When antifluorite Ca2Si is calculated with PET-OMAD-S (machine-learned potential), the volume of the conventional unit cell (Z = 4) is 355.7 Å³ and the volume per atom is 29.64 Å³.